DFT results

LiCrHf2N4 (space group I-4m2) by r2SCAN → volume per atom 10.5 A^3/atom
wurtzite ZnO (space group P63mc), +1% uniaxial strain along [0001] by Tersoff (force field) → E_strained − E_unstrained 0.546 meV atom⁻¹, applied uniaxial stress (σ > 0 for tension) 1.518 GPa
Ba2BiScO6 (space group Fm-3m) by r2SCAN+rVV10 → ρ 7.11 g/cc, signed distance to the hull of all other phases (positive above) -113 meV atom⁻¹, cohesive energy per atom 5.59 eV/atom
UTiPN (space group P4/nmm) by r2SCAN+rVV10 (remark: the magnetic order is undecided) → total magnetic moment per atom 0.34 μB/atom
InGa5P5As (space group P3m1), +1% strain applied along the [0001] axis by HSE06@PBE → computed smallest direct gap 1.406 eV
Cr4AlB4 (space group Immm) by r2SCAN → photon-energy span of the hyperbolic band 0.03 eV, chroma C* 7, L* 80, a* (redness/greenness) -2, b* 7, minimum plasma energy over polarizations 1.07 eV
B3N2P (space group I-4m2), under biaxial strain of +1% in the (100) plane by PBEsol → volume per atom 7.7 A^3/atom
YbAl2 (space group Fd-3m) by PBEsol, at 300 K with vibrations → vibrationally corrected PBEsol equilibrium volume at 300 K 19.98 A^3/atom
TlCu2S2 (space group I4/mmm), spin-unpolarized by r2SCAN → ρ 6.83 g/cc, cohesive energy per atom 3.51 eV/atom, DOS(E_F) 0.511 per eV per atom
Hg2ZnS2Se (11-20) (space group P3m1), 8.3 Å thick layer by HSE06 → computed smallest direct gap 1.805 eV
InPd2Sb (space group P-6m2) by PET-MAD-S 1.6 (machine-learned potential) → bulk modulus 101 GPa
(NO2)H3F4 (space group Cm) by rev-vdW-DF2 → volume per atom 13.4 A^3/atom
CoNbTe2 (space group Cmce) by r2SCAN+rVV10 → ρ 7.44 g/cc, signed distance to the hull of all other phases (positive above) 78 meV atom⁻¹, cohesive energy per atom 4.57 eV/atom, DOS(E_F) 0.54 per eV per atom
LiFeF4 (space group P-421m) by PBE+U → site magnetic moment (max.) 3.94 μB, magnetization 0.00 T, energy of the lowest non-ferromagnetic order relative to the ferromagnetic state -62 meV per magnetic atom
BaSi2 (barium disilicide) (space group P6/mmm), +0.5% strain applied along the [1-100] axis by PBEsol → average transverse strain -0.204 %
Rh2IrO6 (space group C2/m) by PBEsol with the coupling to phonons → electronic specific heat coefficient γ 10.68 mJ/(mol K²)
CdCSe3 (space group R-3c) by SevenNet-0+D3(BJ) (machine-learned potential) → lowest optical-branch frequency at the BZ center (negative for an imaginary mode) -55.13 cm^-1
Mg4ScO4N (space group I4/m) by r2SCAN with independent particles and HSE06's gap, where absorption reaches 1 per μm → optical absorption edge taken at α = 1 μm⁻¹ 4.69 eV
B2 AuZn (space group Pm-3m) by r2SCAN → total magnetic moment per atom 0.00 μB/atom
SiP2O7 (silicon pyrophosphate) (space group P6_3/m) by r2SCAN → frequency of the strongest IR mode between 770 and 1250 cm⁻¹ 1144 cm^-1, fraction of the full-spectrum IR intensity in the strongest line between 770 and 1250 cm⁻¹ 35 %, IR intensity of the strongest mode between 770 and 1250 cm⁻¹ 3455 km/mol per formula unit, integrated infrared intensity per unit volume over the 770–1250 cm⁻¹ region 48.59 km/mol per Å³
Ag2CdI4 (space group I-4) by HSE06 → computed band gap 2.86 eV
TaNiP (space group Pnma) by PBE → E_f -0.77 eV/atom
zinc-blende Si0.5Ge0.5 by PBE → CBM effective mass 0.27 mₑ
BiMg2VO6 (space group Cmcm) by r2SCAN → volume per atom 13.3 A^3/atom
6R-calcium disilicide (11-20), 3.9 Å thick layer by r2SCAN+rVV10 (remark: doubtful: it includes the strain energy of another functional's geometry) → surface energy σ 1.04 J/m2
PtGeS (space group Pca2_1) by G0W0@r2SCAN → lowest direct r2SCAN+G0W0 bandgap 2.01 eV, r2SCAN-based G0W0 direct–fundamental gap difference 0.60 eV
FeO2 (iron dioxide) (space group P-31m), double counting: following, kelvin: 600 by PBEsol+DMFT at 600 K, paramagnetic → computed paramagnetic-phase band gap from dynamical mean-field theory 0.0 eV, largest screened local moment along one axis from paramagnetic DMFT 4.5 μB, largest equal-time local moment along one axis in DMFT 4.59 μB
LaSO (110) (space group Cmce), 10.7 Å thick layer by r2SCAN → surface energy σ 0.97 J/m2
KAuBi (space group P6_3/mmc) by r2SCAN → site magnetic moment (max.) 0.11 μB, magnetization 0.04 T, abs(P(E_F)) 51 %, energy of the lowest non-ferromagnetic order relative to the ferromagnetic state 19.6 meV per magnetic atom
AgMn2FeS4 (space group I-42m) by r2SCAN → volume per atom 21.0 A^3/atom
Ti2SeBr4 (space group C2/m) by r2SCAN+U+rVV10 → volume per atom 27.0 A^3/atom
Cs2Cr2O5 (space group I2_13) by a learned potential, which relaxed it where DFT didn't → equilibrium volume predicted by a machine-learned interatomic potential 19.53 A^3/atom, MLIP formation energy of the MLIP-relaxed structure -1.928 eV/atom, energy relative to competing phases after MLIP-only relaxation 202 meV atom⁻¹